Calculated properties

DFT (LDA) gives Nb3VSe8 (space group P-6m2, hexagonal) (remark: another spin order may be lower) a net magnetic moment of 0.6 μB per formula unit.

r²SCAN+rVV10 predicts that Fe5Sn (space group P4/mmm, tetragonal) (remark: another spin order may be lower) has a magnetic moment of 13.23 μB/formula unit.

r²SCANh predicts that tetragonal double perovskite Sr2CaWO6 has a net magnetic moment of 0.00 μB per formula unit.

DFT-r2SCAN predicts that β-PdBi2 has a total magnetic moment of 0.00 μB per formula unit.

r²SCAN+rVV10 predicts that KMgSb (space group P4/nmm, tetragonal) has a net moment of 0.00 μB/formula unit.

DFT-HSE06 predicts that Zr4O5N2 (space group I4cm) has a net magnetic moment of 0.00 μB per formula unit.

DFT-HSE06 gives CsMnI3 (space group Pm-3m) a net magnetic moment of 0.00 μB per formula unit.

DFT-HSE06 predicts that GdAuZn2Ga (space group I-4m2, tetragonal) (remark: another spin order may be lower) has a total spin moment of 7.30 μB per formula unit.

r²SCAN+rVV10 predicts that ThPo (space group Pm-3m) has a magnetic moment of 0.00 μB/formula unit.

DFT-HSE06 predicts that MnTe2 (space group Pnnm, orthorhombic) has a net magnetic moment of 0.00 μB/formula unit.

DFT-r2SCAN gives YZr2Zn (space group P4mm, tetragonal) a magnetic moment of 0.57 μB/formula unit.

r²SCAN+rVV10 gives HgCd2 (space group I4/mmm, tetragonal) a total spin moment of 0.00 μB per formula unit.

DFT-r2SCAN predicts that K4Ta3O8(OH)2 (space group Amm2, orthorhombic) has a magnetic moment per formula unit of 0.00 μB.

DFT-HSE06 predicts that ZnBeSi2N4 (space group Pmn21, orthorhombic) has a total spin moment of 0.00 μB/formula unit.

DFT-PBE gives CsSbF6 (space group R-3) a net moment of 0.00 μB/formula unit.

DFT (LDA) gives NaBF4 (space group Pmn21, orthorhombic) a total spin moment of 0.00 μB per formula unit.

DFT-r2SCAN predicts that Ta3W5Mo4 (space group C2/m) has a magnetic moment of 0.00 μB/formula unit.

N12 predicts that La2CoNiO5 (space group P-1, triclinic) (remark: another spin order may be lower) has a net moment of 2.09 μB/formula unit.

DFT-HSE06 predicts that B12O15N2 (space group R32) has a total spin moment of 0.00 μB per formula unit.

DFT-r2SCAN predicts that ScMgB4 (space group Immm, orthorhombic) has a total magnetic moment of 0.00 μB/formula unit.

r²SCAN+rVV10 predicts that Sn5SbTe4 (space group I4/m, tetragonal) has a net magnetisation per formula unit of 0.00 μB.

DFT-r2SCAN predicts that Pd2Se3 (space group Pmmn) has a net magnetic moment of 0.00 μB per formula unit.

r²SCAN+U gives monoclinic LiMnO2 (space group C2/m, monoclinic) a total magnetic moment of 0.00 μB/formula unit.

DFT-r2SCAN gives AgGaSnSiP4 (space group I-4, tetragonal) a total magnetic moment of 0.00 μB per formula unit.